{"formula": "(010) orthorhombic Y2ScIrGa3Ge2 surface", "sg": "Amm2", "case": "outermost layer Y, subsurface Ge", "xc": "r2SCAN meta-GGA", "scalar surface stress ½ Tr f (positive if tensile) [N/m]": 1.7}
{"formula": "Hf3Ge(100) [P4_2/n]/TbMg(110) [Pm-3m], lattice match 3", "xc": "r²SCAN+rVV10", "work of separation per unit area [J/m^2]": 2.68, "minimum atom–atom distance between film and substrate [Å]": 2.91, "interfacial contact potential [eV]": -0.0392}
{"formula": "monoclinic CoTaO4", "sg": "C2/m", "xc": "r²SCAN+U", "average QTAIM charge of Co [e]": 1.59, "average QTAIM charge of Ta [e]": 2.98, "average QTAIM charge of O [e]": -1.14}
{"formula": "trigonal ScHf4Ag2B8", "sg": "P3m1", "xc": "phonons alone in r²SCAN, at 300 K", "r2SCAN electron mean free path at room temperature [nm]": 12.1}
{"formula": "BaIn3Bi2", "sg": "C2/m", "case": "(110) surface, 10.6 Å film", "xc": "DFT (PBEsol)", "work function φ [eV]": 3.4}
{"formula": "wurtzite BAs", "xc": "r2SCAN meta-GGA", "frequency ω of the strongest infrared-active mode [cm⁻¹]": 696, "integrated molar absorption coefficient of the strongest IR band [km/mol]": 32.2, "total infrared intensity [km/mol]": 47.8, "largest ωLO among the polar modes [cm⁻¹]": 699, "experiment": "BAs (zinc blende, F-43m): zone-centre LO phonon = 714 cm⁻¹ (Raman scattering)"}
{"formula": "α-SnO", "sg": "P4/nmm", "case": "Nd on Sn's site", "xc": "HSE06 hybrid DFT", "remark": "further charges may be stable; 4f levels left out", "charge-state transition level (+/0) referenced to the VBM [eV]": 0.30, "charge-state transition level (+/0) under the CBM [eV]": 0.01}
{"formula": "monoclinic Ca4BiO(PO4)3", "sg": "P2_1/m", "xc": "r2SCAN meta-GGA", "6s orbital population per Bi atom (occupied states)": 1.9, "centroid of the occupied Bi 6s PDOS (E_VBM = 0) [eV]": -7.88, "6p orbital population per Bi atom (occupied states)": 1.3, "centroid of the occupied Bi 6p PDOS (E_VBM = 0) [eV]": -3.70, "3p orbital population per P atom (occupied states)": 1.0, "centroid of the occupied P 3p PDOS (E_VBM = 0) [eV]": -5.56}
{"formula": "orthorhombic Cs5Au4Br", "sg": "Immm", "xc": "r²SCAN shifted to the HSE06 gap", "zero-frequency electronic refractive index": 1.99, "electronic dielectric constant": 3.95, "refractive index n (λ = 589 nm)": 2.15, "zero-frequency electronic birefringence Δn(0)": 0.006, "birefringence Δn at 589 nm": 0.011, "Abbe number Vd": 6.6}
{"formula": "amorphous Hf50Mg26Al24 oxynitride with 50% N", "xc": "r²SCAN+rVV10", "remark": "a learned potential made the glass; this method failed its lab check; its conductivities tend to be low", "κAF(100 K) [W/m-K]": 0.363, "κAF(150 K) [W/m-K]": 0.517, "κAF(200 K) [W/m-K]": 0.638, "κAF(250 K) [W/m-K]": 0.729, "κAF(400 K) [W/m-K]": 0.881, "κAF(500 K) [W/m-K]": 0.929}
{"formula": "tetragonal BaIn6Sn2", "sg": "P4/mmm", "xc": "r2SCAN meta-GGA", "stiffness coefficient c11 [GPa]": 39.8, "stiffness coefficient c12 [GPa]": 36.1, "stiffness coefficient c13 [GPa]": 34.6, "stiffness coefficient c33 [GPa]": 47.5, "stiffness coefficient c44 [GPa]": 5.9, "stiffness coefficient c66 [GPa]": 10.5}
{"formula": "α-ZrI2", "sg": "P21/m", "case": "Zr vacancy, site 2e at 0.69 0.25 0.0, in the growth that favours it most", "xc": "r²SCAN+rVV10 with HSE06 band edges", "remark": "further charges may be stable", "defect formation energy at the valence band maximum (q = 0) [eV]": 0.68, "defect formation energy at the valence band maximum (q = -1) [eV]": 1.24, "defect formation energy at the valence band maximum (q = -2) [eV]": 1.95}
{"formula": "tetragonal Sr2MgCu3Sb4", "sg": "P-4m2", "xc": "r2SCAN meta-GGA", "DOS at the Fermi level (SOC included) [per eV per atom]": 0.09}
{"formula": "ZnInAsTe", "sg": "R3m", "xc": "r²SCAN+rVV10", "calculated Eg (direct) [eV]": 0.66}
{"formula": "orthorhombic VIrPd2", "sg": "Amm2", "xc": "r2SCAN meta-GGA", "DOS at the Fermi level (SOC included) [per eV per atom]": 0.74}
{"formula": "tetragonal Hf2MoIn", "sg": "P4/mmm", "case": "under 2 GPa pressure", "xc": "WC", "remark": "without LO-TO splitting", "top zone-centre optical mode [cm⁻¹]": 198}